Calculations on Mg4As3 (I-43d) with r²SCAN yield an energy above the convex hull of 176 meV/atom, an E<sub>coh</sub> of 2.79 eV/atom, a N(E<sub>F</sub>) of 0.83 per eV per atom, an unrenormalized Sommerfeld coefficient γ<sub>0</sub> of 13.65 mJ/(mol K²) and a crystal density of 3.94 g cm⁻³. Calculations on BaLaPt<sub>8</sub>B<sub>2</sub> (P6/mmm) with r²SCAN yield an energy above the convex hull of 13 meV/atom, an E<sub>coh</sub> of 6.09 eV/atom, a N(E<sub>F</sub>) of 0.28 per eV per atom, an unrenormalized Sommerfeld coefficient γ<sub>0</sub> of 7.8 mJ/(mol K²), a crystal density of 15.07 g cm⁻³ and an E<sub>form</sub> (SOC) of -0.739 eV/atom.